Simulation summary

According to DFT-r2SCAN, Al2CTe [I-42d] (remark: signs depend on the cell's orientation) has a piezoelectric stress constant (e14) of 0.14 C/m2 and a piezoelectric stress constant (e36) of 0.28 C/m2.
At the DFT-r2SCAN level, TbNbO4 [C2/c] shows a mean Bader atomic volume of terbium of 13.1 Å3, a mean Bader atomic volume of niobium of 9.6 Å3 and a mean Bader atomic volume of oxygen of 12.9 Å3.
According to r2SCAN+rVV10, Ba2Sn2Sb2As [C2/m] has a principal EFG component Vzz at the Sb site of -21.4 ×10²¹ V/m², a quadrupole asymmetry parameter for antimony of 0.35, a Sb quadrupolar coupling constant CQ (absolute value) of 281 MHz, a highest NQR transition frequency for Sb of 82.4 MHz, a principal EFG component Vzz at the As site of 26.4 ×10²¹ V/m² and a quadrupole asymmetry parameter for arsenic of 0.14.
At the WC level, Sc2AgLi [Cmcm] (in the unit cell of Sc2AgZn) shows a N(E) within ~0.2 eV of EF of 1.052 states/eV per atom.
According to DFT-r2SCAN, Ca2MnPd3As4 [P-4m2] has a d ln μ/d ln V of the magnetic moment μ of 0.41 and a hydrostatic bulk modulus of 87.5 GPa.
According to r2SCAN+rVV10, PbBi4Te7 [P-3m1] has an electron effective mass in the ab plane of 0.18 m_0 and an electron effective mass along c of 2.9 m_0. Measurements on it find an electron mass of 0.29 m_e (strongly degenerate n-type, plasma edge reflectivity).
According to DFT-r2SCAN, HfTi2Se [Cmcm] has a C11 of 225 GPa, a C12 of 77.8 GPa, a C13 of 108 GPa, a C22 of 269 GPa, a C23 of 88.7 GPa and a C33 of 206 GPa.
According to r2SCAN+U+rVV10, CdCoBr4 [C2221] has an n-type DOS effective mass of 8.2 m_0, an effective density of states in the conduction band at 300 K of 5.8e+20 per cm³, an E(next same-spin CB) − E(lowest CB) of 0.02 eV, a hole effective mass mp* of 5.0 m_0, a hole DOS effective mass of 7.0 m_0 and a hole effective density of states (Nv) at 300 K of 4.6e+20 per cm³.
According to DFT-r2SCAN, TaPdAu2 [P21/m] has a magnetic moment per atom of 0.0 μB/atom.
At the r2SCAN with HSE06 band edges level, Cr incorporated on the Mg sublattice in Li4Ca2MgSi2N6 [C2/m] (growth conditions most conducive to defect formation) (remark: further charges may be stable) shows a defect formation energy at the valence band maximum (q = +4) of -1.54 eV, a defect formation energy at the valence band maximum (q = +3) of -2.16 eV, a defect formation energy at the valence band maximum (q = +2) of -1.63 eV, a defect formation energy at the valence band maximum (q = +1) of -1.02 eV, a defect formation energy at the valence band maximum (q = 0) of 0.45 eV and a defect formation energy at the valence band maximum (q = -1) of 4.82 eV.
According to DFT-r2SCAN, an isolated Cu solute atom in MnCo2Ga4 [P4/mmm] (remark: it replaces Co) has a solution energy at the solubility limit of -0.18 eV and a solute misfit volume of 3.8 Å³ per solute atom.
According to DD-RSH-CAM, F incorporated on the Se sublattice in Be5Te3Se2 [I-4m2] has a charge-state transition level (1+/1−) referenced to the VBM of 2.19 eV and a charge-state transition level (1+/1−) under the CBM of 0.76 eV.
At the DFT-r2SCAN level, Fe6AlSb3 [P63/m] shows a surface energy weighted by Wulff facet area fractions of 0.65 J/m2, a Wulff area ratio A_{hkl}/A_total for the dominant form of 70 %, a Wulff shape flatness of 1, a Wulff shape elongation of 1.95, a Wulff shape sphericity Ψ of 0.88 and an E_f of a 5 nm nanoparticle of 0.151 eV atom⁻¹.
At the DFT-r2SCAN level, beta-MoNi4 shows an imaginary dielectric function ε2 (interband only) at 3 eV of 22 and an imaginary dielectric function ε2 (interband only) at 5 eV of 6.6.
According to DFT-r2SCAN, a neutral Ge-site vacancy in Hf4Ge2N3 [P63/mmc] has a vacancy-induced Δμ_tot of 0.00 μB.
According to DFT-HSE06, SrZr(PO4)2 [P-1] has a theoretical bandgap energy of 6.1 eV.
At the r2SCAN+rVV10 level, P63mc ZnS(0001)A [4H polytype] on Fd-3m C(111) shows a closest atomic contact across the interface of 1.90 angstrom.
According to DFT-r2SCAN, Y5Al2 [Ibam] has a d ln μ/d ln V of the magnetic moment μ of 2.94 and a hydrostatic bulk modulus of 48.3 GPa.
According to r2SCAN+rVV10, Y2AgSe [Cmcm] has a K0 of 79 GPa.
At the DFT-r2SCAN level, Mg2Zr2Pd3 [R3m] shows an imaginary dielectric function ε2 (interband only) at 0.5 eV of 81, an imaginary dielectric function ε2 (interband only) at 0.75 eV of 82, an imaginary dielectric function ε2 (interband only) at 1 eV of 44, an imaginary dielectric function ε2 (interband only) at 1.25 eV of 24, an imaginary dielectric function ε2 (interband only) at 1.5 eV of 16 and an imaginary dielectric function ε2 (interband only) at 2 eV of 16.
According to DFT-r2SCAN, Eu2Sc2Ge2O [I4/mmm] has a mean Bader atomic volume of europium of 22.1 Å3, a mean Bader atomic volume of scandium of 11.1 Å3, a mean Bader atomic volume of germanium of 35.6 Å3 and a mean Bader atomic volume of oxygen of 12.7 Å3.
According to DFT-r2SCAN, Pt4Ga3Ge [Pm] has a 4s-projected electron count per Ge site in the occupied bands of 1.4, a mean energy of the filled germanium 4s states measured from the Fermi level of -9.16 eV, a 4p-projected electron count per Ge site in the occupied bands of 2.6 and a mean energy of the filled germanium 4p states measured from the Fermi level of -4.35 eV.
At the DFT-r2SCAN level, Rb2LiPS4 [Fddd] shows a cell volume per atom of 28 Å³ per atom.
At the MACE-MPA-0 (machine-learned potential) level, Nb7Pt [I4/mmm] shows a lowest optical-branch frequency at the BZ center (negative for an imaginary mode) of 96.76 cm⁻¹.